Simulation summary

| Crystal | Symmetry | System | Theory | Remark | Result |
|---|---|---|---|---|---|
| AuZnAl | F4̄3m, No. 216 | - | DFT (r2SCAN) | - | V/N 18.1 Å³ per atom |
| double perovskite Ca₂ScSbO₆ | - | - | DFT (r2SCAN) | - | average self-force constant of Ca 123 N/m; average self-force constant of Sc 265 N/m; average self-force constant of Sb 607 N/m; average self-force constant of O 199 N/m |
| C₁₄H₉Cu₂N₅S₂ | P2₁, No. 4 | - | r2SCAN+rVV10 | - | band gap pressure coefficient -2.7 meV/GPa; computed volumetric deformation potential of the energy gap 0.05 eV; B 20.2 GPa |
| Fr2Au6Se3S | Cm | - | PET-MAD-S 1.6 (machine-learned potential) | - | formation energy per atom -0.52 eV/atom |
| Nb₃W | Fm3̄m, No. 225 | - | DFT (r2SCAN) | - | per-atom electron population of the occupied Nb(4d) states 4.2; occupied Nb 4d band center relative to the Fermi level -1.81 eV; per-atom electron population of the occupied W(5d) states 4.9; occupied W 5d band center relative to the Fermi level -1.88 eV |
| SrNiZnGe2 | I4mm | - | DFT (PBEsol) | - | elastic tensor component C33 121.4 GPa; elastic tensor component C44 36.96 GPa; Drude ħω_p (rms average over x, y and z) 5.115 eV; ab-plane unscreened plasma frequency 5.468 eV; unscreened plasma frequency along c 4.323 eV; mean ρ_0 × λ over crystal directions 12.45 10⁻¹⁶ Ω m² |
| SnSi₅C₆ | Pmm2, No. 25 | - | PET-OMAD-S (machine-learned potential) | - | incompressibility 196 GPa |
| ScMgAgAl | F4̄3m, No. 216 | - | DFT (r2SCAN) | - | real dielectric function ε_1(633 nm) -2.8; imaginary part of the relative permittivity at 633 nm 13 |
| CuAgGeS₃ | Cm, No. 8 | under biaxial strain of -2.25% in the (001) plane, other dimensions fixed | DFT (r2SCAN) | doubtful: the gap is so narrow that the bands may be crossed or inverted | computed direct gap E_g,dir 0.128 eV |
| iron(II) aluminate (FeAl₂O₄) | I4₁/amd, No. 141 | 600 K | r2SCAN+U | - | size of cubic forces relative to harmonic forces in per cent for classical thermal motion 18; four-phonon share of heat-carrying phonon scattering in per cent 12; percentage contribution of tunneling to thermal conductivity 14 |
| Sc₂MgZn₁₆ | R3m, No. 160 | - | DFT (r2SCAN) | - | C_abs/V of a small sphere in water (400–700 nm) 9.0 μm²/μm³; C_abs/V of a small sphere in water (700–1350 nm) 4.4 μm²/μm³ |
| Ga₃Al₂As₄Sb(0 1 0) surface | Cm, No. 8 | 6.1 Å thick | DFT (r2SCAN) | - | surface IP 5.30 eV |
| ScGeBiTe₄ | - | ultrathin sheet | DFT (r2SCAN) | doubtful | EA 4.98 eV |
| Ra₂NdCu₂NbO₈ | P4/mmm, No. 123 | - | DFT (r2SCAN) | - | formation energy per atom -2.53 eV/atom |
| K₂LiBS₃ | C2, No. 5 | - | hybrid DFT (HSE06) | - | computed E_g 4.09 eV |
| Si-H glass (12 at.% H, balance Si, density 2.144 g/cm³) | - | - | r2SCAN+rVV10 | a learned potential made the glass | phonon heat capacity C_v(500 K) in the harmonic approximation 0.882 J g⁻¹ K⁻¹; phonon heat capacity C_v(600 K) in the harmonic approximation 0.910 J g⁻¹ K⁻¹ |